rev-vdW-DF2 predicts that C (space group R-3m) has a volume of the unit cell (hexagonal axes, 12 atoms) of 107.7 Å³.
DFT-r2SCAN predicts that SrIrAs (space group P213) has a unit-cell volume (12 atoms) of 279.8 Å³.
PET-OMat-S (machine-learned potential) predicts that Hf2ZrCB2 (space group P3m1) has a unit cell volume (Z = 1) of 82.41 Å³.
DFT-HSE06 predicts that CdB2O4 (cadmium metaborate) (space group P21/c) has a unit cell volume (Z = 2) of 151.3 Å³.
HSEsol gives V2O5 (vanadium pentoxide) (space group P4/n) a unit cell volume of 179.1 Å³, a number of formula units Z of 2 and a volume per atom of 12.79 Å³.
DFT (LDA) predicts that InGa2P3 (space group Cm) has a cell volume V (24 atoms) of 518.1 Å³ and a volume per atom of 21.59 Å³.
DFT-r2SCAN predicts that Cu2Hg2Sc2TeS5 (space group P1) has a conventional cell volume of 286.3 Å³ and a number of formula units Z of 1.
DFT-r2SCAN gives AgCuSe (copper silver selenide) (space group Cmcm) a volume of the unit cell (Z = 4) of 240.5 Å³.